- InS (space group Pnnm): r2SCAN largest principal effective mass of holes 1.21 m_e, vertical energy spacing from the valence band edge to the next band below 0.85 eV, minimum energy spacing between the highest and second-highest valence bands near the band edge 0.51 eV, splitting between the spin-up and spin-down valence band maxima 0.00 eV